[DFT (r2SCAN)] Sr₃Mg₄Pd₄ (No. 71): zz component of the Mg electric-field-gradient tensor in its principal axis system = -0.29 ×10²¹ V/m², EFG asymmetry parameter η at the Mg site = 0.23, size of the Mg NMR quadrupolar coupling C_Q = 1.42 MHz, highest nuclear quadrupole resonance frequency of magnesium = 0.421 MHz